First-principles data

We ran HSE06 + spin-orbit coupling on holes in orthorhombic CuAlZrS₄ in Imma, orthorhombic and found that its Seebeck coefficient at 900 K (doping 1e+18 per cm³) is 493 μV/K, its Seebeck coefficient at 900 K (doping 1e+19 per cm³) is 503 μV/K, its Seebeck coefficient at 900 K (doping 1e+20 per cm³) is 310 μV/K and its Seebeck coefficient at 900 K (doping 1e+21 per cm³) is 131 μV/K. When trigonal AgNbTeO₆ in P-31c, trigonal is calculated with r²SCAN, the nearest neighbours (Te–O) is 1.93 Å, the nearest neighbours (Nb–O) is 2.00 Å and the nearest neighbours (Ag–O) is 2.50 Å.